Calculations on Br₄₈Sb₁₅Tl (Cm, monoclinic) with HSE06+D3 yield a magnetic moment of 0.00 μB per formula unit. Calculations on FeGa₂Ru₄Sc (P4/mmm, tetragonal) with r2SCAN yield a magnetic moment of 0.00 μB per formula unit.